Simulation summary

Na2ZnCo2O5 (P-3) by r2SCAN meta-GGA → ΔEf -1.5 eV per atom